We ran r2SCAN on Ru$_2$HfSi [Cmcm, No. 63] and found that its Bader partial charge averaged over Ru sites is -0.97 e, its Bader partial charge averaged over Hf sites is 1.69 e and its Bader partial charge averaged over Si sites is 0.25 e.

When C$_{15}$H$_{13}$Br$_2$MnN$_3$ [P$\bar{1}$, No. 2] is calculated with r2SCAN+rVV10, the Bader partial charge averaged over N sites is -1.25 e, the Bader partial charge averaged over H sites is 0.16 e, the Bader partial charge averaged over Mn sites is 1.39 e, the Bader partial charge averaged over C sites is 0.12 e and the Bader partial charge averaged over Br sites is -0.72 e.